{"compound": "VGaB", "space_group": "Cmcm", "method": "r²SCAN", "unit-cell volume [Å³]": 131.4, "number of formula units Z": 4, "volume per atom [Å³]": 10.95}
{"compound": "NaBiTi2O6", "space_group": "C2/m", "method": "SevenNet-l3i5 (machine-learned potential)", "unit-cell volume [Å³]": 314.7, "number of atoms in the cell": 20}
{"compound": "Ba2SSe", "space_group": "R3m", "method": "vdW-DF3-opt1", "unit-cell volume (hexagonal axes) [Å³]": 400.4, "number of formula units Z": 3}
{"compound": "In3AlP4", "space_group": "I-42m", "method": "r²SCAN+D3(BJ)-ATM", "unit-cell volume [Å³]": 384.6, "number of formula units Z": 2}
{"compound": "HfZrCrN3", "space_group": "Imm2", "method": "GGA-PBEsol", "remark": "doubtful", "unit-cell volume (12 atoms) [Å³]": 127.8}
{"compound": "Na2ClBr", "space_group": "R-3m", "method": "PBEsol+D3(BJ)", "unit-cell volume (hexagonal axes) [Å³]": 270.6, "number of atoms in the cell": 12}
{"compound": "Mg2PbSiAs4", "space_group": "I-4", "method": "r²SCAN", "unit-cell volume [Å³]": 419.2, "number of formula units Z": 2}
{"compound": "RbPa3O8", "space_group": "P-3m1", "method": "r²SCAN+rVV10", "unit-cell volume (24 atoms) [Å³]": 355.7}
{"compound": "ZrTiNi2Ge4", "space_group": "P4mm", "method": "GGA-PBEsol", "unit-cell volume [Å³]": 120.0, "number of formula units Z": 1}
{"compound": "FeCoPtMn", "space_group": "Pmmm", "method": "GGA-PBEsol", "remark": "not the ground state", "unit-cell volume (Z = 1) [Å³]": 47.13, "volume per atom [Å³]": 11.78}
{"compound": "Sc2SbP", "space_group": "R-3m", "method": "r²SCAN", "unit-cell volume (hexagonal axes, 12 atoms) [Å³]": 262.4, "volume per atom [Å³]": 21.87}
{"compound": "MnNi", "space_group": "P-6m2", "method": "MACE-MPA-0 (machine-learned potential)", "remark": "not the ground state", "unit-cell volume [Å³]": 21.94, "number of formula units Z": 1}
{"compound": "Y2Ga2Se", "space_group": "R-3m", "method": "GGA-PBEsol", "unit-cell volume (hexagonal axes) [Å³]": 321.6, "number of atoms in the cell": 15, "volume per atom [Å³]": 21.44}
{"compound": "ScSb3Se4Te2", "space_group": "Cm", "method": "rev-vdW-DF2", "unit-cell volume (20 atoms) [Å³]": 571.8, "volume per atom [Å³]": 28.59}
{"compound": "AgPt2S4", "space_group": "P2/m", "method": "r²SCAN", "unit-cell volume (14 atoms) [Å³]": 272.7}
{"compound": "SnGe3", "space_group": "Cm", "method": "HISS+SOC", "unit-cell volume [Å³]": 202.5, "number of atoms in the cell": 8, "volume per atom [Å³]": 25.31}
{"compound": "chalcopyrite CuInS2", "space_group": "I-42d", "method": "MACE-MPA-0+D3(BJ) (machine-learned potential)", "unit-cell volume (Z = 4) [Å³]": 337.3}
{"compound": "Be4O3(SeO4)", "space_group": "P1", "method": "r²SCAN", "unit-cell volume [Å³]": 125.4, "number of atoms in the cell": 12}
{"compound": "Mg5S3Se2", "space_group": "R3m", "method": "MACE-MPA-0 (machine-learned potential)", "unit-cell volume (hexagonal axes) [Å³]": 745.6, "number of formula units Z": 3, "volume per atom [Å³]": 24.85}
{"compound": "BaAu3Ge", "space_group": "P4/nmm", "method": "r²SCAN", "unit-cell volume (10 atoms) [Å³]": 235.0}
{"compound": "NaFeVO4", "space_group": "Pc", "method": "r²SCAN+U", "unit-cell volume (Z = 2) [Å³]": 170.8}
{"compound": "NbFe4Rh", "space_group": "F-43m", "method": "r²SCAN", "unit-cell volume [Å³]": 313.4, "number of atoms in the cell": 24}
{"compound": "Si4C3Ge", "space_group": "I-42m", "method": "GGA-PBEsol", "unit-cell volume [Å³]": 199.8, "number of atoms in the cell": 16, "volume per atom [Å³]": 12.49}
{"compound": "HfSiO4", "space_group": "F-43m", "method": "r²SCAN", "unit-cell volume [Å³]": 556.7, "number of atoms in the cell": 24}
{"compound": "In3Ga4P2As5", "space_group": "R3m", "method": "GGA-PBEsol", "unit-cell volume (hexagonal axes) [Å³]": 1018, "number of formula units Z": 3}
{"compound": "TiWNi4", "space_group": "F-43m", "method": "GGA-PBE", "unit-cell volume [Å³]": 298.3, "number of atoms in the cell": 24}
{"compound": "Ti8PdAuZn2", "space_group": "I4/mmm", "method": "r²SCAN+rVV10", "unit-cell volume [Å³]": 386.5, "number of atoms in the cell": 24, "volume per atom [Å³]": 16.11}
{"compound": "Sn2GeSiO8", "space_group": "I-4", "method": "SevenNet-l3i5 (machine-learned potential)", "unit-cell volume [Å³]": 251.3, "number of formula units Z": 2}
{"compound": "Ti3CoNi2Si3", "space_group": "P3m1", "method": "MACE-MPA-0 (machine-learned potential)", "unit-cell volume [Å³]": 132.1, "number of atoms in the cell": 9, "volume per atom [Å³]": 14.68}
{"compound": "NiMnTi2N4", "space_group": "Pmmn", "method": "r²SCAN", "unit-cell volume (Z = 2) [Å³]": 173.9}
{"compound": "Ba2Zn3Si", "space_group": "P-6m2", "method": "r²SCAN", "unit-cell volume (Z = 1) [Å³]": 166.3, "volume per atom [Å³]": 27.72}
{"compound": "Fe4GaMoO8", "space_group": "Cm", "method": "r²SCAN+U", "unit-cell volume (28 atoms) [Å³]": 310.2}